With r2SCAN+rVV10, we obtain for Ba3Pa2PuAs6 (C2/m) a DOS at EF with SOC of 0.78 per eV per atom. Calculations on ScZnTe (R-3m) with r2SCAN+rVV10 yield a DOS at EF with SOC of 0.26 per eV per atom. With r²SCAN, we obtain for InIr4Y (F-43m) a DOS at EF with SOC of 0.86 per eV per atom. Calculations on SnGa5In5 (P-6m2) with r²SCAN yield a DOS at EF with SOC of 0.44 per eV per atom. Calculations on IrNiW2 (Pmmm) with r²SCAN yield a DOS at EF with SOC of 0.64 per eV per atom and a binding energy per atom relative to free atoms (SOC included) of 6.62 eV per atom. Calculations on Cs2SbBr5Cl (I4mm) with r2SCAN+rVV10 yield a DOS at EF with SOC of 0.41 per eV per atom. Calculations on Ba6NiPd2Au (R3) with r²SCAN yield a DOS at EF with SOC of 0.65 per eV per atom. With r²SCAN, we obtain for Mo3Ta3N4 (P4mm) a DOS at EF with SOC of 0.30 per eV per atom.